## P4/mmm TaRu (101) on a F-43m CdSe (110) substrate
r²SCAN+rVV10 results
remark: this method failed a lab check: work of separation
W_sep: 1.83 J/m2

## NiAl (110) deposited on FeB-structured HfSi (210)
r²SCAN+rVV10 results
W_sep: 2.80 J/m2
min(W_sep, 2γ_metal): 2.80 J/m2
contact angle: 66 degrees
interface spacing: 1.78 Å

## Pnnm CaCl2 (100) on a R3m InSe (0001) substrate
r²SCAN+rVV10 results
W_sep: 0.11 J/m2
shortest film–substrate distance: 3.50 Å
interface dipole: 0.12 eV

## Pm-3m Mg3NF3 (100) on an I4/mmm Ba2ZrO4 (001) substrate
r²SCAN+rVV10 results
W_sep: 2.20 J/m2
shortest film–substrate distance: 1.96 Å
interface dipole: 0.60 eV

## P63/mmc C (0001) on an I4/mmm MoSi2 (101) substrate
r²SCAN+rVV10 results
W_sep: 0.39 J/m2
shortest film–substrate distance: 3.39 Å
contact potential difference V_CPD: -0.94 eV

## Fm-3m RbF (100) on a P42/nmc HfO2 (001) substrate
r²SCAN+rVV10 results
W_sep: 0.222 J/m2
shortest film–substrate distance: 2.92 Å
interface dipole: -0.344 eV

## Cd(0001) on B-ended W2B(001) (CuAl2 structure)
r²SCAN+rVV10 results
W_sep: 1.86 J/m2
contact angle: 0 degrees
interface spacing: 1.83 Å

## F-43m TiPtGe(100) on Pm-3m BaZrO3(100), fit 2
r²SCAN+rVV10 results
W_sep: 1.68 J/m2
shortest film–substrate distance: 1.95 Å
interface dipole: 4.10 eV

## P6222 TaGe2 (0001) on a P-6m2 WC (11-20) substrate
r²SCAN+rVV10 results
W_sep: 3.99 J/m2
shortest film–substrate distance: 2.12 Å
contact potential difference V_CPD: -0.131 eV

## R-3m RbSmSe2 (11-20) on a P42/mmc PtS (112) substrate
r²SCAN+rVV10 results
W_sep: 0.97 J/m2
shortest film–substrate distance: 2.50 Å
interface dipole: -1.55 eV

## Fm-3m Au (111) on a R-3c InF3 (11-20) substrate, fit 3
r²SCAN+rVV10 results
remark: this method failed a lab check: work of separation
W_sep: 0.548 J/m2

## C2/c LuNbO4(110) on P213 FeSi(100)
r²SCAN+rVV10 results
W_sep: 1.43 J/m2
shortest film–substrate distance: 1.93 Å
interface dipole: -1.25 eV

## I41/amd Sn (110) on a P-3m1 CaMg2As2 (10-11) substrate
r²SCAN+rVV10 results
remark: this method failed a lab check: work of separation
W_sep: 0.626 J/m2

## Pm-3m TiIr3 (110) on a F-43m SiGe (110) substrate
r²SCAN+rVV10 results
remark: this method failed a lab check: work of separation
W_sep: 4.52 J/m2

## Pnma NaMgF3 (010) on a Pbcn Rh2O3 (100) substrate
r²SCAN+rVV10 results
W_sep: 2.04 J/m2
shortest film–substrate distance: 2.08 Å
interface dipole: -0.142 eV

## P-6m2 NbN (10-12) on a P4/nmm TaMoN (001) substrate
r²SCAN+rVV10 results
W_sep: 3.11 J/m2
shortest film–substrate distance: 2.07 Å
contact potential difference V_CPD: 1.37 eV

## Imm2 Cu2GeTe3 (010) on an I4/mmm SrGa4 (101) substrate
r²SCAN+rVV10 results
W_sep: 1.39 J/m2
shortest film–substrate distance: 2.48 Å
contact potential difference V_CPD: 0.60 eV

## I-42d CdSnP2 (101) on an I-42d ZnSnP2 (101) substrate, fit 3
r²SCAN+rVV10 results
W_sep: 1.83 J/m2
shortest cross-interface distance d_min: 2.36 Å

## Ia-3 Sc2O3 (110) on a Fm-3m NaCl (100) substrate
r²SCAN+rVV10 results
W_sep: 0.56 J/m2
shortest film–substrate distance: 2.29 Å
interface dipole: 0.05 eV

## Pm-3m YPt3(100) on R-3m RbSmSe2(10-11)
r²SCAN+rVV10 results
remark: this method failed a lab check: work of separation
W_sep: 1.35 J/m2

## I4/mmm Sr4P2O(110) on P42/mnm GeO2(110)
r²SCAN+rVV10 results
W_sep: 0.93 J/m2
shortest film–substrate distance: 2.49 Å
interface dipole: -3.10 eV

## R-3m NaTmS2 (10-14) on an Ia-3 La2O3 (110) substrate
r²SCAN+rVV10 results
W_sep: 1.14 J/m2
shortest film–substrate distance: 2.11 Å
interface dipole: 2.18 eV

## Fm-3m PbS (100) on a P-3m1 Ba5Ta4O15 (0001) substrate
r²SCAN+rVV10 results
W_sep: 0.527 J/m2
shortest film–substrate distance: 2.53 Å
interface dipole: 1.42 eV

## R-3m RbLaSe2 (11-20) on a P42/mnm SnO2 (100) substrate
r²SCAN+rVV10 results
W_sep: 1.14 J/m2
shortest film–substrate distance: 2.45 Å
interface dipole: -2.09 eV

## Na(110) on MgB2(10−11) (aluminium diboride structure)
r²SCAN+rVV10 results
W_sep: 1.04 J/m2
min(W_sep, 2γ_metal): 0.53 J/m2
contact angle: 0 degrees
interface spacing: 2.28 Å

## P6/mmm TaB2 (10-12) on a Pnma Sr3GeO (010) substrate
r²SCAN+rVV10 results
remark: this method failed a lab check: work of separation
W_sep: 1.94 J/m2

## Ia-3 Lu2O3 (100) on a P21/m TiS3 (001) substrate
r²SCAN+rVV10 results
W_sep: 0.64 J/m2
shortest film–substrate distance: 1.55 Å
interface dipole: -0.82 eV

## P63/mmc WS2(0001) on P-3m1 CaMg2N2(0001), fit 2
r²SCAN+rVV10 results
W_sep: 0.507 J/m2
shortest film–substrate distance: 2.75 Å
interface dipole: 0.952 eV

## I-42d CuGaSe2 (110) on a P-4m2 AlInP2 (100) [zincblende (110)] substrate
r²SCAN+rVV10 results
W_sep: 1.64 J/m2
shortest film–substrate distance: 2.23 Å
interface dipole: -0.06 eV

## P63/mmc Sr(0001) on R-3 Zn2SiO4(12-3-1), fit 2
r²SCAN+rVV10 results
remark: this method failed a lab check: work of separation
W_sep: 2.29 J/m2

## P63/mmc Hf (0001) on a R-3m PtCoO2 (01-12) substrate
r²SCAN+rVV10 results
W_sep: 4.61 J/m2
shortest film–substrate distance: 2.16 Å
contact potential difference V_CPD: -0.44 eV

## F-43m GaP (110) on a Pnnm RuSb2 (110) substrate
r²SCAN+rVV10 results
W_sep: 0.772 J/m2
shortest film–substrate distance: 2.49 Å
interface dipole: 0.528 eV